r2SCAN gives Ba4MgSn in P4/mmm a lowest optical phonon at the zone centre (negative if imaginary) of 23.32 cm⁻¹.